Formula, Space group, Functional, Total magnetic moment per atom [Bohr magnetons per atom]
AlCrV2O6, R3, r²SCAN+U, 0.10
monoclinic Cs3PaPu2Te6 (cesium protactinium plutonium telluride), C2/m, r²SCAN+rVV10, 1.00